Computed values

When YbO (space group Fm-3m) is calculated with SevenNet-0 (machine-learned potential), the volume of the conventional unit cell (Z = 4) is 106.9 Å³.